1. Tl2Ti2O7 (P212121), gap: G0W0, wavelength: 248, period: 100, width: 30, height: 150: r2SCAN with the gap of G₀W₀@r2SCAN, with independent particles film n at 248 nm 2.61, optical constant k of the film at 248 nm 1.61
2. chalcopyrite LiGaTe2, gap: HSE06, wavelength: 248, period: 100, width: 30, height: 120: r2SCAN+rVV10 with the gap of HSE06, with independent particles film n at 248 nm 2.80, optical constant k of the film at 248 nm 1.63
3. Nb7Si2N10 (P63/mmc), gap: HSE06, wavelength: 248, period: 100, width: 30, height: 150: r2SCAN, with independent particles film n at 248 nm 2.78, optical constant k of the film at 248 nm 1.70